DFT results

amorphous Ni53Ir29N13Si5
functional: r²SCAN
remark: a learned potential made the glass
vibrational entropy S_vib at room temperature: 3.67 k_B per atom
zero-point energy per atom: 41.1 meV/atom

Al3MoZr4 in P4/mmm
functional: r²SCAN
distance to the convex hull: 111 meV/atom
cohesive energy per atom: 5.24 eV per atom
DOS at E_F: 0.55 per eV per atom
bare Sommerfeld coefficient: 10.24 mJ/(mol K²)
density: 5.87 g cm⁻³

Pd5Pt4Rh in C2/m
functional: r²SCAN
distance to the convex hull: 10 meV/atom
cohesive energy per atom: 4.89 eV per atom
DOS at E_F: 1.36 per eV per atom
bare Sommerfeld coefficient: 32.0 mJ/(mol K²)
density: 15.66 g cm⁻³
formation energy with SOC: -0.028 eV per atom

AuCaIn6 in P4/mmm
functional: r²SCAN
distance to the convex hull: 52 meV/atom
cohesive energy per atom: 2.78 eV per atom
DOS at E_F: 0.29 per eV per atom
bare Sommerfeld coefficient: 5.44 mJ/(mol K²)
density: 7.31 g cm⁻³
formation energy with SOC: -0.297 eV per atom

La2O3Y in P-3m1
functional: r2SCAN+rVV10, quasi-harmonic to first order, at constant pressure, with the electrons' part, if any
r2SCAN isobaric heat capacity at room temperature: 136.2 J/(mol K)

EuPd3Se4 in Pm-3n
functional: r2SCAN, quasi-harmonic to first order, at constant pressure, with the electrons' part, if any
r2SCAN isobaric heat capacity at room temperature: 195.2 J/(mol K)

BiCu5Y2 in Amm2
functional: PET-MAD, harmonic, on a structure that the potential relaxed and DFT didn't
upper-to-lower edge frequency ratio of the lowest phonon band gap (machine-learning potential, 1 if no gap): 1
E_ZP (ML potential): 25.7 meV/atom
S_vib (298 K, MLIP): 304.0 J/(mol K)

YAsO4 (yttrium orthoarsenate) in P21/c
functional: r2SCAN, quasi-harmonic to first order, at constant pressure, with the electrons' part, if any
r2SCAN isobaric heat capacity at room temperature: 110.4 J/(mol K)
measured: YAsO4 (I41/amd): heat capacity 120.75 J/(mol K) (single crystal, 298.15 K)

GaMg2Zn3 in Cm
functional: r²SCAN
distance to the convex hull: 45 meV/atom
cohesive energy per atom: 1.90 eV per atom
DOS at E_F: 0.26 per eV per atom
bare Sommerfeld coefficient: 3.66 mJ/(mol K²)
density: 5.08 g cm⁻³

Ni2SnY2 in Cmmm
functional: r²SCAN
distance to the convex hull: 14 meV/atom
cohesive energy per atom: 4.75 eV per atom
DOS at E_F: 0.61 per eV per atom
bare Sommerfeld coefficient: 7.20 mJ/(mol K²)
density: 6.80 g cm⁻³
formation energy with SOC: -0.592 eV per atom

Heusler Co2MnSb in Fm-3m
functional: r²SCAN
50 K vibrational entropy: 6.0 J/(mol K)
100 K vibrational entropy: 30.4 J/(mol K)
200 K vibrational entropy: 80.0 J/(mol K)
298 K vibrational entropy: 115.6 J/(mol K)
600 K vibrational entropy: 182.4 J/(mol K)
1000 K vibrational entropy: 232.8 J/(mol K)

FeNiPt in Cc
functional: r²SCAN
distance to the convex hull: 81 meV/atom
cohesive energy per atom: 5.19 eV per atom
DOS at E_F: 0.68 per eV per atom
bare Sommerfeld coefficient: 4.80 mJ/(mol K²)
density: 13.35 g cm⁻³
formation energy with SOC: -0.187 eV per atom